At the PET-MAD-S 1.6 (machine-learned potential) level, Cd6SeTe5 (space group P-3m1) shows a cell volume V of 327.7 Å³ and a number of atoms in the cell of 12. According to r2SCAN+D3(BJ)-ATM, C8H20Cl4Se2Sn (space group #14) has a unit cell volume (Z = 2) of 825.1 Å³. According to HSE06, HfCrN (space group P4/nmm) has a unit-cell volume of 70.44 Å³ and a number of formula units Z of 2. According to PBEsol, NiSi (space group #59) has a cell volume V (4 atoms) of 45.23 Å³. At the BEEF-vdW level, InGa6P7 (space group #119) shows a unit cell volume of 609.3 Å³, a number of formula units Z of 2 and a volume per atom of 21.76 Å³. According to MACE-MPA-0 (machine-learned potential), NbSi (space group #198) has a unit cell volume of 130.6 Å³, a number of formula units Z of 4 and a volume per atom of 16.32 Å³. At the r²SCAN level, BaSnSb2S6 (space group #2) shows a unit-cell volume (Z = 2) of 559.0 Å³ and a volume per atom of 27.95 Å³. According to HSE06, SrAgP (space group #194) has a conventional cell volume of 140.5 Å³ and a number of atoms in the cell of 6. At the r²SCAN level, CoPt2Zn (space group P4/mmm) shows a volume of the conventional unit cell of 55.16 Å³ and a number of formula units Z of 1. At the r²SCAN level, Ag4Ga4S6TeSe (space group #1) shows a unit cell volume of 366.1 Å³ and a number of formula units Z of 1. At the PET-OMAD-S (machine-learned potential) level, ZrPb (space group #62) shows a conventional cell volume of 191.2 Å³ and a number of atoms in the cell of 8. At the PBEsol level, PtPdAgGa (space group Cmm2) shows a conventional cell volume of 119.7 Å³, a number of atoms in the cell of 8 and a volume per atom of 14.96 Å³. At the r²SCAN level, LiPd4Be3 (space group Im-3m) shows a unit cell volume of 181.0 Å³ and a number of atoms in the cell of 16. According to PBEsol, InAlPAs (space group Pm) has a volume of the unit cell of 192.7 Å³ and a number of formula units Z of 2. According to PBEsol, HfTiS4 (space group Pmn21) has a volume of the conventional unit cell of 253.1 Å³, a number of formula units Z of 2 and a volume per atom of 21.09 Å³. At the PBEsol level, PdGaCl6 (space group #2) shows a conventional cell volume (8 atoms) of 167.8 Å³ and a volume per atom of 20.97 Å³. According to r2SCAN+rVV10, NaTlCO3 (space group #12) has a cell volume (24 atoms) of 328.3 Å³. According to MACE-MPA-0 (machine-learned potential), Ca3Ga3Ge2SbO14 (space group #150) has a cell volume V of 302.7 Å³ and a number of formula units Z of 1. According to r²SCAN, Ti4Co3Cu (space group #47) (remark: doubtful) has a unit cell volume (8 atoms) of 109.0 Å³. At the r2SCAN+SOC level, Zr4TiZn (space group #65) shows a cell volume of 246.9 Å³, a number of atoms in the cell of 12 and a volume per atom of 20.58 Å³. According to r2SCAN+D4, 1T-PtS2 has a unit cell volume of 56.79 Å³, a number of formula units Z of 1 and a volume per atom of 18.93 Å³. According to r2SCAN+rVV10, Mg3VS4 (space group #166) has a cell volume (hexagonal axes, 24 atoms) of 409.7 Å³. At the r2SCAN+rVV10 level, Sn4Sb3 (space group #166) shows a cell volume (hexagonal axes, 21 atoms) of 609.4 Å³ and a volume per atom of 29.02 Å³. According to HSE06+D3, C8H10N14O4 (space group #2) has a cell volume (Z = 1) of 358.6 Å³. According to r²SCAN, PbSnTe2 (space group #25) has a unit cell volume of 136.4 Å³ and a number of formula units Z of 1. According to r²SCAN, MgZn3Te4 (space group #25) has a unit cell volume (8 atoms) of 238.7 Å³. At the HSE06 level, Ga3AlNSb3 (space group #25) shows a volume of the conventional unit cell of 189.1 Å³ and a number of formula units Z of 1. According to PBEsol, NiAgCu2 (space group R-3m) has a cell volume (hexagonal axes) of 150.4 Å³ and a number of atoms in the cell of 12. At the r²SCAN level, Ni2In-type CaF2 shows a unit cell volume of 72.06 Å³ and a number of atoms in the cell of 6. According to r2SCAN+rVV10, Ba2InO3Cl (space group P4/nmm) has a cell volume of 266.3 Å³ and a number of atoms in the cell of 14. At the r²SCAN level, Hf2AlC (space group R3m) shows a unit cell volume (hexagonal axes) of 198.7 Å³ and a number of atoms in the cell of 12. At the r2SCAN+D3(BJ) level, γ-Ge3N4 (space group Fd-3m) shows a cell volume V (56 atoms) of 549.5 Å³ and a volume per atom of 9.813 Å³.